Calculated properties

| Compound | Space group | Functional | Highest LO frequency of the IR-active modes [cm-1] |
|---|---|---|---|
| triclinic sodium lanthanum double sulfate | P-1, #2 | r2SCAN meta-GGA | 1253 |
| trigonal CaSbAsO₆ | P-31c, #163 | r2SCAN meta-GGA | 734 |
| orthorhombic CaFeOSe | Cmc2₁, #36 | r2SCAN and HSE06 | 626 |
| o-trizirconium tetranitride | - | r2SCAN meta-GGA | 760 |